Q: What does VASP (PBEsol with hybrid band edges) give for 10^15 cm⁻³ Li-doped CuI from growth at 290 °C and anion share 1?
A: The log10 of the holes per cm³ is 19.31 and the log10 of the compensating charge per cm³ is 17.29.

Task: estimate the HSE06 defect energies in mass action result for GaSe, doped with 10^18.7 cm⁻³ Zn, grown at 900 °C with anion share 1 and 10^0 bar of hydrogen, annealed at 600 °C.
Answer: log10 of the holes per cm³ 16.79, log10 of the compensating charge per cm³ 16.23 and supersaturation 0.343 eV

Q: What does VASP (PBEsol with hybrid band edges) give for 10^19 cm⁻³ Na-doped SnS from growth at 450 °C and anion share 1?
A: The log10 of the holes per cm³ is 19.22, the log10 of the compensating charge per cm³ is 12.06 and the supersaturation is -0.331 eV.

Task: estimate the HSE with 25% exact exchange (33% in cubic BN) result for a crystal of BAs with silicon doping of 10^19 per cm³, thermally annealed at 1000 °C following 1600 °C growth at anion share 1 under hydrogen at 10^−1 bar.
Answer: log10 of the holes per cm³ 18.99, acceptor level 0.0466 eV, log10 of the compensating charge per cm³ 16.81, log10 of the solubility per cm³ 19.85 and supersaturation -0.503 eV